compound & space group & functional & formation energy [eV/atom] \\
\hline
Rb2InBr5 & I4mm & HSEsol & -1.44 \\